DFT (r2SCAN) predicts that Ca2RhSnO6 in No. 14 has a mean electron effective mass of 9.50 electron masses.
DFT (r2SCAN) predicts that VSbSe in No. 12 has a magnon bandwidth of 355 meV and a slowest magnon speed of 12 km/s.